PET-OMat-S (machine-learned potential) predicts that tetragonal FeCo₄Ni₃ (P4̄m2) has a conventional cell volume of 87.39 Å³ and a number of atoms in the cell of 8. DFT (PBEsol) gives orthorhombic LaRuNi (Imma) a conventional cell volume (12 atoms) of 204.0 Å³. HSE06 hybrid DFT gives monoclinic Cu₂SiS₃ a conventional cell volume (24 atoms) of 427.6 Å³. r²SCAN+rVV10 predicts that tetragonal ZnAlBS₄ (I4̄) has a conventional cell volume (Z = 2) of 259.0 Å³. r2SCAN meta-GGA predicts that orthorhombic Tm₃Pd₄Ge₄ (Immm) has a conventional cell volume of 398.9 Å³ and a number of atoms in the cell of 22. CHGNet 0.3.0 (machine-learned potential) gives monoclinic Rb₂I₂BrCl (Cm) (remark: doubtful: it relaxed to a cell whose proportions differ from the given one's by over 8%) a conventional cell volume of 501.8 Å³ and a number of formula units Z of 2. MACE-MPA-0 (machine-learned potential) gives orthorhombic PbZn₂Se₃ (Immm) a conventional cell volume of 274.9 Å³ and a number of atoms in the cell of 12. r²SCAN+rVV10 gives rhombohedral Li₃Ce₃USe₈ (R3̄m) a conventional cell volume (hexagonal axes) of 1190 Å³ and a number of atoms in the cell of 45. r2SCAN meta-GGA predicts that NaAu3S2 (C2/m) has a conventional cell volume (Z = 4) of 559.4 Å³ and a volume per atom of 23.31 Å³. PET-OMat-S (machine-learned potential) gives tetragonal Ta₂WNb₂ (I4mm) a conventional cell volume (Z = 2) of 177.8 Å³. SevenNet-0 (machine-learned potential) predicts that TiSe2O6 (P21/c) has a conventional cell volume of 273.6 Å³ and a number of atoms in the cell of 18. DFT (PBEsol) predicts that Na2Sb2TeSe3 (P1) has a conventional cell volume of 221.1 Å³, a number of formula units Z of 1 and a volume per atom of 27.64 Å³. DFT (PBEsol) gives monoclinic Cu₂HgSnS₂Te₂ (C2) a conventional cell volume of 397.3 Å³ and a number of formula units Z of 2. DFT (PBEsol) gives cubic Ir₂GaGe (Fm3̄m) a conventional cell volume (16 atoms) of 225.4 Å³. DFT (PBEsol) gives monoclinic FrVTe₂ (C2/c) a conventional cell volume of 617.4 Å³ and a number of formula units Z of 4. TPSS predicts that trigonal HfSiC₂ (P3m1) has a conventional cell volume of 52.70 Å³ and a number of atoms in the cell of 4. r²SCAN+rVV10 gives trigonal CuSbCl (P3̄m1) a conventional cell volume (Z = 2) of 143.5 Å³ and a volume per atom of 23.91 Å³. r2SCAN meta-GGA predicts that cubic Zr₃GeO₈ (P4̄3m) has a conventional cell volume (12 atoms) of 130.1 Å³. SOGGA predicts that rutile chromium dioxide (remark: not the ground state) has a conventional cell volume (6 atoms) of 55.42 Å³. HSE06 hybrid DFT predicts that tetragonal ordered Ga₀.₅Al₀.₅Sb (P4̄m2) has a conventional cell volume of 116.5 Å³ and a number of atoms in the cell of 4. MACE-MPA-0 (machine-learned potential) predicts that rhombohedral MnP₂FeO₆ (R3) (remark: doubtful: it relaxed to a cell whose proportions differ from the given one's by over 8%) has a conventional cell volume (hexagonal axes) of 568.5 Å³ and a number of formula units Z of 3. PET-MAD-S 1.6 (machine-learned potential) gives monoclinic Li₂LuBiTe₄ (P2/m) a conventional cell volume (Z = 1) of 229.7 Å³. r2SCAN meta-GGA gives tetragonal V₆WRu (P4/mmm) a conventional cell volume (8 atoms) of 108.4 Å³. MACE-MPA-0+D3(BJ) (machine-learned potential) gives orthorhombic KAuTe₅ (Ibam) (remark: doubtful: it relaxed to a cell whose proportions differ from the given one's by over 8%) a conventional cell volume (56 atoms) of 1789 Å³ and a volume per atom of 31.95 Å³.